First-principles data

Task: estimate the anisotropic Eliashberg theory in PBEsol result for CaYRu₄Si₄ [P4/mmm].
Answer: superconducting transition temperature from anisotropic Eliashberg theory 0.0 K

Task: estimate the anisotropic Eliashberg theory in PBEsol result for BaLaAu2Sb2 [P-3m1].
Answer: superconducting transition temperature from anisotropic Eliashberg theory 1.2 K